Simulation summary

1. Ca2Pd6As2P3 (space group I4/mmm): r2SCAN modulus of rigidity (G) 40 GPa, elastic modulus (E) 109 GPa
2. ScFe₂Si₂ (space group I4/mmm, No. 139): r2SCAN modulus of rigidity (G) 62.7 GPa, elastic modulus (E) 163 GPa, Poisson coefficient 0.30, crystallographic density Dx 4.92 g/cc, bulk modulus (K) 133 GPa, universal anisotropy index A^U 1.9
3. Mn₃B (space group I4̄, No. 82): r2SCAN modulus of rigidity (G) 117 GPa, elastic modulus (E) 272 GPa
4. Sc₂Ir₃Ge (space group R3̄m, No. 166): r2SCAN modulus of rigidity (G) 85.2 GPa, elastic modulus (E) 224 GPa, Poisson coefficient 0.32, crystallographic density Dx 12.5 g/cc, bulk modulus (K) 205 GPa, universal anisotropy index A^U 0.82
5. ZrAl₃C₃ (space group P6₃/mmc, No. 194): PBEsol modulus of rigidity (G) 146 GPa, elastic modulus (E) 350 GPa
6. La₅Mo₄O₁₆ (space group P1, No. 1): r2SCAN+U modulus of rigidity (G) 59 GPa, elastic modulus (E) 155 GPa
7. Mo₂Si₂Te₇ (space group C2, No. 5): r2SCAN+rVV10 modulus of rigidity (G) 12 GPa, elastic modulus (E) 31 GPa
8. FePt₆Zn₅ (space group Immm, No. 71): r2SCAN modulus of rigidity (G) 72.8 GPa, elastic modulus (E) 195 GPa, Poisson coefficient 0.34, crystallographic density Dx 15.2 g/cc, bulk modulus (K) 200 GPa, universal anisotropy index A^U 0.69
9. Ba₂Ca₂Mg₁₅ (space group R3̄m, No. 166): r2SCAN modulus of rigidity (G) 19.3 GPa, elastic modulus (E) 47.5 GPa, Poisson coefficient 0.23, crystallographic density Dx 2.21 g/cc, bulk modulus (K) 29.3 GPa, universal anisotropy index A^U 0.15
10. Fe5Ni7 (space group C2/m): r2SCAN modulus of rigidity (G) 67 GPa, elastic modulus (E) 179 GPa
11. MgZnCoF₆ (space group P3̄1c, No. 163): r2SCAN+U modulus of rigidity (G) 45.3 GPa, elastic modulus (E) 119 GPa, Poisson coefficient 0.31, crystallographic density Dx 4.35 g/cc, bulk modulus (K) 103 GPa, universal anisotropy index A^U 0.48
12. LaNiIrSn₂ (space group P4/nmm, No. 129): r2SCAN modulus of rigidity (G) 53.9 GPa, elastic modulus (E) 140 GPa, Poisson coefficient 0.30, crystallographic density Dx 10 g/cc, bulk modulus (K) 118 GPa, universal anisotropy index A^U 0.08
13. Y5ZrZn6 (space group Cmmm): r2SCAN modulus of rigidity (G) 37.5 GPa, elastic modulus (E) 95.7 GPa, Poisson coefficient 0.27, crystallographic density Dx 5.88 g/cc, bulk modulus (K) 70.9 GPa, universal anisotropy index A^U 0.84